DFT results

Within r²SCAN+rVV10, double perovskite TiMgNd2O6 is found to have a volume of the unit cell of 236.4 Å³ and a number of formula units Z of 2.

AgNaO (space group F-43m) was studied in PET-MAD-S 1.6 (machine-learned potential), where its volume of the unit cell equals 175.9 Å³, its number of atoms in the cell equals 12 and its volume per atom equals 14.66 Å³.

TiSiO4 (space group C2) was studied in PBEsol, where its volume of the unit cell (Z = 4) equals 493.6 Å³ and its volume per atom equals 20.57 Å³.

cubic PdSe2 was studied in r2SCAN, where its volume of the unit cell (Z = 4) equals 242.6 Å³.

ScLuO3 (space group R3m) was studied in PBE, where its volume of the unit cell (hexagonal axes) equals 201.1 Å³, its number of atoms in the cell equals 15 and its volume per atom equals 13.40 Å³.

Within r2SCAN, WFe5Si2 (space group P-4m2) is found to have a volume of the unit cell of 97.04 Å³ and a number of formula units Z of 1.

Zn3Pt (space group Cm) was studied in r2SCAN, where its volume of the unit cell equals 1493 Å³ and its number of formula units Z equals 26.

Ru2VNb3 (space group Pm) was studied in PBEsol, where its volume of the unit cell (6 atoms) equals 92.56 Å³.

YLiPo2 (space group R-3m) was studied in PBEsol, where its volume of the unit cell (hexagonal axes, Z = 3) equals 355.2 Å³.

Bi2O2S (space group Pnnm) was studied in PBEsol, where its volume of the unit cell (Z = 2) equals 173.8 Å³.

Ta3In (space group P4/mmm) was studied in PET-MAD-S 1.6 (machine-learned potential), where its volume of the unit cell equals 74.66 Å³ and its number of atoms in the cell equals 4.

LuInTe2 (space group R3m) was studied in N12, where its volume of the unit cell (hexagonal axes, Z = 3) equals 382.9 Å³ and its volume per atom equals 31.91 Å³.

Within EAM (force field), NiCu2Al (space group F-43m) is found to have a volume of the unit cell (16 atoms) of 208.0 Å³.

Within SevenNet-0 (machine-learned potential), Mo3V2Ta3 (space group Immm) is found to have a volume of the unit cell of 259.8 Å³ and a number of atoms in the cell of 16.

Within PBEsol, CdPbSe2 (space group R-3m) is found to have a volume of the unit cell (hexagonal axes, Z = 3) of 303.0 Å³.

Within r2SCAN, Pb2Be2PAs3 (space group C2) is found to have a volume of the unit cell of 363.8 Å³ and a number of formula units Z of 2.